Calculated properties

We ran HISS+SOC on LaPtNiAl (R3m, No. 160) and found that its calculated band gap is 0.0 eV.